{"formula": "La2S3", "sg": "P21/m", "xc": "r2SCAN+rVV10", "hole effective mass at 5° from [10−1] [m₀]": 0.50, "hole effective mass along the b axis [m₀]": 1.6, "hole effective mass at 6° from [101] [m₀]": 2.3}
{"formula": "orthorhombic KSi2N3", "sg": "No. 36", "xc": "r²SCAN", "a-axis hole mass m_h,a [m₀]": 0.54, "hole effective mass along the b axis [m₀]": 1.6, "c-axis hole mass m_h,c [m₀]": 2.5}